S on Zn's site in wurtzite ZnS (P63mc) was studied in r²SCAN with HSE06 band edges, where its zero phonon line (hole capture at charge -1) equals 1.95 eV, its relaxation energy (hole capture at charge -1) equals 0.82 eV, its mean phonon energy (hole capture at charge -1) equals 20 meV, its lower bound on the Huang Rhys factor (hole capture at charge -1) equals 40.2, its classical barrier to nonradiative capture (hole capture at charge -1) equals 0.39 eV and its emission peak if radiative (hole capture at charge -1) equals 1.13 eV.
NbON (C2/m) was studied in r²SCAN + spin-orbit coupling, where its valence spin splitting equals 0.00 meV, its valence spin splitting coefficient α equals 0.00 eV Å, its conduction spin splitting equals 0.00 meV and its conduction spin splitting coefficient α equals 0.00 eV Å.
Within DFT (r2SCAN), Au3NiSc4 (P4/mmm, no. 123) is found to have a density of 9.34 g/cm³, an energy above competing phases of 17 meV/atom, a cohesive energy of 4.63 eV/atom and a states at Fermi level of 0.63 per eV per atom.
F on O's site in Cd2BeO3 (Cmc21) (site 8b at 0.14 0.19 0.55) was studied in r²SCAN with HSE06 band edges (remark: further charges may be stable), where its transition level above valence band (+1/0) equals 2.12 eV and its transition level below conduction band (+1/0) equals 0.03 eV.
47.1Al2O3·52.9SiO2 glass was studied in r²SCAN+rVV10 (remark: a learned potential made the glass), where its mean Born charge (Al) equals 2.76 e, its mean Born charge (O) equals -1.73 e and its mean Born charge (Si) equals 3.18 e.
C11H19Cl2NO3RuS2 (P-1, no. 2) was studied in r²SCAN+rVV10, where its mean Bader charge (N) equals -1.26 e, its mean Bader charge (H) equals 0.10 e, its mean Bader charge (Ru) equals 0.98 e, its mean Bader charge (C) equals 0.08 e, its mean Bader charge (O) equals -1.28 e and its mean Bader charge (S) equals 1.30 e.
The (N_O + N_O) complex in zirconium silicate (I4_1/amd, no. 141) was studied in hybrid DFT (HSE06) (remark: N_O–N_O(+4) may not be converged; the host may rearrange around N_O–N_O(+3); the host may rearrange around N_O–N_O(+4)), where its transition level above valence band (+4/+3) equals 0.74 eV and its transition level below conduction band (+4/+3) equals 5.71 eV.
Within DFT (r2SCAN), MgHf (R-3m) is found to have a states at the Fermi level per eV per atom of its element (Hf 5d) of 0.63.
Within r²SCAN+rVV10 shifted to the HSE06 gap, C4H5O4NS (P-1, no. 2) is found to have a refractive index at 589 nm (at 34° from a) of 1.56, a refractive index at 589 nm (nearly perpendicular to the ab plane) of 1.71 and a refractive index at 589 nm (at 22° from b) of 1.93.
Within DFT (r2SCAN), Ag2PdF8 (C2/m) is found to have an energy above hull of 37 meV/atom, a cohesive energy of 2.89 eV/atom and a density of 5.32 g/cm³.
Within r²SCAN + spin-orbit coupling, MnCr3W2 (R-3m, no. 166) is found to have an orbital moments (spins along a, W) of -0.015 μB and an orbital moments (spins along a, Mn) of 0.035 μB.
Within DFT (r2SCAN), Sc8CN3 (R-3m, no. 166) is found to have a resistivity times mean free path along worst axis of 54.4 ×10⁻¹⁶ Ω m².